Computed values

r2SCAN meta-GGA run on KBa3Ir2NbO12 (No. 160) finished: bulk modulus = 117 GPa
r2SCAN+rVV10 run on C18H10Cl8CuF4N2S2 (No. 2) finished: bulk modulus = 13 GPa